{"compound": "monoclinic NbRuS4", "space_group": "Pc", "method": "PET-MAD, harmonic, on a structure that the potential relaxed and DFT didn't", "lowest Γ-point optical phonon frequency from a machine-learned potential (negative if imaginary) [cm^-1]": 24, "maximum phonon frequency at Γ from a machine-learned interatomic potential (no NAC) [cm^-1]": 418, "lowest phonon frequency at cell-doubling wavevectors from a machine-learning potential (negative if imaginary) [cm^-1]": -34, "most negative phonon frequency (MLIP, 0 if no imaginary modes) [cm^-1]": -34, "phonon ω_max (MLIP) [cm^-1]": 435}
{"compound": "GaAlTiO5", "space_group": "Amm2", "method": "a learned potential, harmonic, on a structure that the potential relaxed and DFT didn't", "lowest Γ-point optical phonon frequency from a machine-learned potential (negative if imaginary) [cm^-1]": 132, "maximum phonon frequency at Γ from a machine-learned interatomic potential (no NAC) [cm^-1]": 894, "lowest phonon frequency at cell-doubling wavevectors from a machine-learning potential (negative if imaginary) [cm^-1]": 73, "most negative phonon frequency (MLIP, 0 if no imaginary modes) [cm^-1]": 0, "phonon ω_max (MLIP) [cm^-1]": 968, "MLIP-predicted mean phonon wavenumber [cm^-1]": 429}